crystal & space group & system & functional & density of states within about 0.4 eV of the Fermi level [states/eV per atom] \\
\hline
Sn$_3$TaSSe$_7$ & P3m1, No. 156 & +1% biaxial strain parallel to (0001) & LDA & 0.234 \\